DFT results

formula  symmetry  method  heat of formation [eV/atom]  experimental value
Ag$_{3}$VO$_{4}$ (silver orthovanadate)  Imm2  LDA  -1.1  -
strontium palladium aluminum silicide Sr$_{2}$Pd$_{3}$Al$_{4}$Si  P-4m2  r²SCAN  -0.7  -
Ga$_{4}$InN$_{2}$As$_{3}$  R3m  PET-OMat-S (machine-learned potential)  -0.1  -
vanadium cobalt silicide VCoSi  R-3m  r²SCAN-L  -0.2  -
BSe (boron monoselenide)  R-3m  r²SCAN+rVV10  -0.2  -
Mn6GeSi  P4/mmm  r²SCAN  -0.2  -
lanthanum nickel oxide La$_{16}$Ni$_{8}$O$_{33}$  I-4  r²SCAN  -2.9  -
Al$_{2}$In$_{2}$PSb$_{3}$  R3m  r²SCAN+D3(BJ)  -0.2  -
Ga$_{16}$Sr$_{7}$PoTe$_{16}$Se$_{16}$  P2  HSEsol  -0.9  -
barium platinum plutonium oxide BaPtPuO$_{6}$  P-31c  r²SCAN  -2.1  -
calcium tin oxide CaSn$_{2}$O$_{4}$  Imma  r²SCAN  -2.1  -
KOH (potassium hydroxide)  P2$_{1}$/c  PBE+D3  -1.4  KOH (P21/m): formation enthalpy = -102.02 kcal/mol (291 K)
La-Pd-Ag compound LaPdAg$_{4}$  F-43m  r²SCAN  -0.2  -
Pd-Au-Bi compound Pd$_{2}$AuBi  Fm-3m  r²SCAN  -0.2  -
calcium zirconium sulfide Ca$_{6}$ZrS$_{8}$  Fm-3m  HSE  -2.2  -
Hf-Fe-Bi compound Hf$_{4}$Fe$_{2}$Bi$_{5}$  P2/m  r²SCAN+rVV10  -0.1  -
Sc-Ni-Ga compound ScNiGa$_{5}$  P4/mmm  GGA-PBEsol  -0.5  -
Ca-Ag-Zn-Al compound CaAgZn$_{2}$Al$_{2}$  P-3m1  r²SCAN  -0.2  -
europium bismuth vanadium oxide EuBiV$_{2}$O$_{8}$  I-4m2  r²SCAN  -2.5  -
YNa$_{2}$AsO$_{4}$  P2/m  GGA-PBEsol  -2.1  -
Ba3Ca2Mg7  R-3m  r²SCAN  0.0  -
La4SnSb2  I-42d  r²SCAN+rVV10  -1.2  -
Rb2CuHgCl5  Cmc21  r²SCAN+rVV10  -1.4  -
Nb-Rh compound Nb$_{5}$Rh  C2/m  MACE-MPA-0 (machine-learned potential)  -0.2  -
magnesite (magnesium carbonate)  -  r²SCAN  -2.2  formation enthalpy = -1095.8 kJ/mol (298 K)
C13H11N3O5  P21  r²SCAN+rVV10  -0.2  -
ordered Cd$_{0.8}$Zn$_{0.2}$Te  R3m  r²SCAN  -0.6  -
Hf4CO3  P4/mmm  LDA  -2.3  -
AuCs$_{5}$O$_{2}$Te  P4/mmm  LAK  -1.2  -
C$_{26}$H$_{26}$Br$_{2}$N$_{4}$O$_{2}$  P-1  r²SCAN+rVV10  -0.1  -
Cd$_{3}$MgS$_{2}$Se$_{2}$  Fmm2  r²SCAN  -1.0  -
TlNO$_{2}$ (thallium nitrite)  P3$_{1}$21  r²SCAN  -0.4  TlNO2 (cubic, Pm-3m): formation enthalpy = -142 kJ/mol (298 K)